{"formula": "CdCo2Ge2", "sg": "P-3m1, No. 164", "xc": "HSE06", "unit cell volume [Å³]": 73.29, "number of atoms in the cell": 5}
{"formula": "half-Heusler HfPdSn", "sg": "F-43m", "xc": "revPBE+D3", "unit cell volume (Z = 4) [Å³]": 247.7}
{"formula": "Pd4Au", "sg": "R-3m, No. 166", "xc": "PET-OMAD-S (machine-learned potential)", "unit cell volume (hexagonal axes, 15 atoms) [Å³]": 225.2, "volume per atom [Å³]": 15.02}
{"formula": "Cu2HgSnSe2Te2", "sg": "Fmm2", "xc": "r²SCAN", "unit cell volume (32 atoms) [Å³]": 879.2}
{"formula": "MoRuN2", "sg": "R-3m, No. 166", "xc": "MACE-MPA-0 (machine-learned potential)", "unit cell volume (hexagonal axes) [Å³]": 120.8, "number of formula units Z": 3}
{"formula": "FeCoB", "sg": "Ima2, No. 46", "xc": "GGA-PBEsol", "unit cell volume [Å³]": 102.5, "number of formula units Z": 4}
{"formula": "MoSnO5", "sg": "Amm2, No. 38", "xc": "SevenNet-l3i5 (machine-learned potential)", "unit cell volume [Å³]": 203.2, "number of atoms in the cell": 14}
{"formula": "NaSi6", "sg": "Cmcm, No. 63", "xc": "GFN1-xTB (tight binding)", "unit cell volume [Å³]": 567.1, "number of formula units Z": 4, "volume per atom [Å³]": 20.25}
{"formula": "ZnCuTi2Ge2", "sg": "Pmn2_1, No. 31", "xc": "r²SCAN", "unit cell volume [Å³]": 178.1, "number of formula units Z": 2, "volume per atom [Å³]": 14.84}
{"formula": "MnNiTe2", "sg": "R-3m", "xc": "optB88-vdW", "remark": "doubtful", "unit cell volume (hexagonal axes, Z = 3) [Å³]": 253.1}
{"formula": "La2SbSe", "sg": "P4/mmm", "xc": "r²SCAN", "unit cell volume [Å³]": 128.1, "number of formula units Z": 1}
{"formula": "CO2", "sg": "P6_222, No. 180", "xc": "GGA-PBE", "unit cell volume (9 atoms) [Å³]": 74.74}
{"formula": "SnPd3", "sg": "I4/mmm, No. 139", "xc": "GGA-PBEsol", "unit cell volume (8 atoms) [Å³]": 125.4}
{"formula": "LaBC", "sg": "P212121", "xc": "r²SCAN", "unit cell volume (Z = 20) [Å³]": 940.8, "volume per atom [Å³]": 15.68}
{"formula": "Ti2HfC", "sg": "Cmmm, No. 65", "xc": "r²SCAN", "unit cell volume [Å³]": 124.9, "number of formula units Z": 2, "volume per atom [Å³]": 15.61}
{"formula": "Rh2ZnO4 spinel", "xc": "LDA", "unit cell volume (Z = 8) [Å³]": 598.3}
{"formula": "Cd2Sr3As2S2", "sg": "R-3m, No. 166", "xc": "r2SCAN+rVV10", "unit cell volume (hexagonal axes, Z = 3) [Å³]": 710.4, "volume per atom [Å³]": 26.31}
{"formula": "ZnCdO2", "sg": "P4/mmm, No. 123", "xc": "PW91", "unit cell volume [Å³]": 48.15, "number of formula units Z": 1}
{"formula": "Ca2SbCl", "sg": "P3m1, No. 156", "xc": "GGA-PBEsol", "unit cell volume [Å³]": 132.4, "number of atoms in the cell": 4}
{"formula": "D023 HfAl3", "sg": "I4/mmm", "xc": "MACE-MPA-0 (machine-learned potential)", "unit cell volume [Å³]": 270.7, "number of atoms in the cell": 16}
{"formula": "CuPt-ordered GaAlAs2", "sg": "R3m", "xc": "GGA-PBEsol", "unit cell volume (hexagonal axes) [Å³]": 279.9, "number of formula units Z": 3}
{"formula": "Hf2SrBaO6", "sg": "Amm2, No. 38", "xc": "r²SCAN", "unit cell volume [Å³]": 285.3, "number of formula units Z": 2}
{"formula": "Mn2Co2BaO8", "sg": "C2/m, No. 12", "xc": "r2SCAN+U", "unit cell volume [Å³]": 349.4, "number of atoms in the cell": 26, "volume per atom [Å³]": 13.44}
{"formula": "Hg2PBr", "sg": "R3m", "xc": "SevenNet-l3i5 (machine-learned potential)", "unit cell volume (hexagonal axes, 12 atoms) [Å³]": 388.8, "volume per atom [Å³]": 32.40}